| crystal | space group | case | functional | remark | result |
|---|---|---|---|---|---|
| Ti$_{3}$PtO | I4/mcm | neutral titanium vacancy (14-fold site), periodic cell with 40 atoms | PBEsol | - | near-Fermi-level density of states (DOS, window half-width ≈ 0.4 eV) 0.866 states/eV per atom |
| RhMnNi$_{2}$Se$_{8}$ | C2/m | under an applied pressure of 1 GPa | PBEsol | not the ground state | near-Fermi-level density of states (DOS, window half-width ≈ 0.4 eV) 0.451 states/eV per atom; spin polarisation in the vicinity of the Fermi level -3.70 %; max. atomic spin moment m$_{s}$ 3.260 Bohr magnetons |
| In$_{2}$AsN | P4/mmm | - | optB88-vdW | - | near-Fermi-level density of states (DOS, window half-width ≈ 0.4 eV) 0.510 states/eV per atom; frequency of the highest optical mode at Γ in the computed cell 247.1 cm-1 |
| SnTiPtSe$_{6}$ | P312 | - | LDA+SOC | - | near-Fermi-level density of states (DOS, window half-width ≈ 0.4 eV) 0.403 states/eV per atom |